Computed values

DFT (r2SCAN) predicts that intermetallic LiCa$_3$ in Pm$\bar{3}$m (remark: doubtful: it includes the strain energy of another functional's geometry) has an energy of mixing from Ca and Li in the Fm-3m structure of 57.49 meV/atom.